{"compound": "Al2CrIr2MnTi2", "space_group": "P-4m2", "method": "r²SCAN", "bulk modulus [GPa]": 202}
{"compound": "CoPS", "space_group": "Pmn21", "method": "r²SCAN", "bulk modulus [GPa]": 158}
{"compound": "Al6AuCuLa2", "space_group": "P4mm", "method": "r²SCAN", "bulk modulus [GPa]": 89}
{"compound": "Bi4STe5", "space_group": "R-3m", "method": "r2SCAN+rVV10", "bulk modulus [GPa]": 30}
{"compound": "Ba3Ir2NbO9", "space_group": "P63/mmc", "method": "r²SCAN", "bulk modulus [GPa]": 155}
{"compound": "Ca2MgS3", "space_group": "P-3m1", "method": "PET-OMAD-S (machine-learned potential)", "bulk modulus [GPa]": 64}
{"compound": "Al2CoFe", "space_group": "I4/mmm", "method": "r²SCAN", "bulk modulus [GPa]": 157}
{"compound": "CaBiCr2O8", "space_group": "F222", "method": "r2SCAN+U", "bulk modulus [GPa]": 99}
{"compound": "C15 Co2Hf", "space_group": "Fd-3m", "method": "r²SCAN", "bulk modulus [GPa]": 184, "observed": "bulk modulus 167 GPa"}
{"compound": "Au3Cu3Ta2Te8", "space_group": "R3m", "method": "r2SCAN+rVV10", "bulk modulus [GPa]": 35}
{"compound": "BaCa4Te5", "space_group": "C2/m", "method": "r²SCAN", "bulk modulus [GPa]": 37}
{"compound": "ZrAg5", "space_group": "P4/mmm", "method": "MACE-MPA-0 (machine-learned potential)", "bulk modulus [GPa]": 86}
{"compound": "HfTi4N5", "space_group": "I4/mmm", "method": "SevenNet-0 (machine-learned potential)", "bulk modulus [GPa]": 297}
{"compound": "V2SiO4", "space_group": "Cmmm", "method": "r²SCAN", "bulk modulus [GPa]": 172}
{"compound": "Cd8Zn3PtTe12", "space_group": "P1", "method": "r2SCAN+rVV10", "bulk modulus [GPa]": 46}
{"compound": "CsAu5", "space_group": "P6/mmm", "method": "r²SCAN", "bulk modulus [GPa]": 72}